Calculations on monoclinic B2S3 (P21/c) with BEEF-vdW yield a unit cell volume (40 atoms) of 910.8 Å³. Calculations on beta-pyrochlore RbOs2O6 with DFT (PBEsol) yield a cell volume (72 atoms) of 1032 Å³ and a volume per atom of 14.34 Å³. With r2SCAN+rVV10, we obtain for AgSbTe2 (R-3m) a volume of the unit cell (hexagonal axes) of 334.9 Å³ and a number of atoms in the cell of 12. Calculations on tetragonal SmNiB2 (P41, tetragonal) with DFT (PBE) yield a unit cell volume of 227.8 Å³ and a number of formula units Z of 4.